TASK gives TaSbO5 (C2/c, #15) a calculated excess of the least direct gap over the band gap in TASK of 0.44 eV. TASK predicts that YAlTeO6 (P312, #149) has a calculated excess of the least direct gap over the band gap in TASK of 0.28 eV.